Calculated properties

## SnV4O9 (No. 85)
r²SCAN+U results
E_f: -2.3 eV/atom

## Ta2PtAl3 (R-3m)
rVV10 results
E_f: -0.6 eV/atom

## Mg2Hg2S2SeTe (No. 8)
SG4 results
E_f: -0.6 eV/atom

## KNiPO4 (Pna21)
r²SCAN+U results
E_f: -2.2 eV/atom

## K2Ho2US6 (No. 12)
r²SCAN+rVV10 results
E_f: -2.1 eV/atom

## Sr3Ta6Si4O26 (No. 189)
r²SCANh results
E_f: -3.2 eV/atom

## Fe2Ir4Au3 (C2/m)
HSE results
remark: doubtful: it includes the strain energy of another functional's geometry
E_f: 0.2 eV/atom

## GaPd2Cu (No. 225)
MACE-MPA-0 (machine-learned potential) results
E_f: -0.5 eV/atom

## La3GdO (No. 221)
r²SCAN+rVV10 results
E_f: -1.3 eV/atom

## Y2Ga2Al3 (C2/m)
r²SCAN results
E_f: -0.5 eV/atom

## Fe6CoRh5 (No. 71)
r²SCAN results
E_f: -0.2 eV/atom

## Sc6FeP2 (No. 26)
r²SCAN results
E_f: -0.8 eV/atom

## Pb2GeO4 (No. 62)
SevenNet-0 (machine-learned potential) results
E_f: -1.4 eV/atom

## Sc5Pt2Au3PbSn2Bi2 (Imm2)
HSE results
E_f: -0.9 eV/atom

## C12H8O14Sr2 (P-1)
r²SCAN+rVV10 results
E_f: -1.2 eV/atom

## Cr2Ni9Al (No. 123)
r²SCAN results
E_f: -0.1 eV/atom

## ZrNi3Ga2 (No. 164)
r²SCAN results
E_f: -0.5 eV/atom

## AuGaTeS (Pna21)
r²SCAN results
E_f: -0.3 eV/atom

## Pd2AgTl (No. 123)
r²SCAN results
E_f: -0.2 eV/atom

## Cs3LiPu2Cl9 (P-3m1)
r²SCAN+rVV10 results
E_f: -2.4 eV/atom

## Cs2Te4O9 (I-42d)
r²SCAN results
E_f: -1.3 eV/atom

## NaLiGa2Se4 (No. 82)
r²SCAN results
E_f: -1.0 eV/atom

## Zr3GaC (No. 221)
r²SCAN results
E_f: -0.6 eV/atom

## Co2NiGa3 (No. 123)
LAK results
remark: doubtful: it includes the strain energy of another functional's geometry
E_f: -0.1 eV/atom

## Sr3Si2SnGe (No. 44)
PET-OMat-S (machine-learned potential) results
E_f: -0.5 eV/atom

## Mg2FePt9 (No. 123)
r²SCAN results
E_f: -0.5 eV/atom

## La5Ni2 (No. 15)
r²SCAN results
E_f: -0.2 eV/atom

## Zn3Al2Se6 (R3)
GGA-PBEsol results
E_f: -0.7 eV/atom

## Zr6C3N2 (No. 12)
MACE-MPA-0 (machine-learned potential) results
E_f: -1.2 eV/atom

## K3ScF6 (C2/c), no spin
r²SCAN+rVV10 results
E_f: -3.6 eV/atom

## MgNiBi (No. 129)
r²SCAN results
E_f: -0.2 eV/atom

## Na2NiO2 (No. 36)
r²SCAN+U results
E_f: -1.4 eV/atom